[HSE06] Li2SiS3 (No. 36): theoretical minimum direct band gap = 4.35 eV
[r2SCAN with spin–orbit coupling] Hf2MnFe3 (No. 194): m_orb(Fe) for M ∥ c = 0.043 μB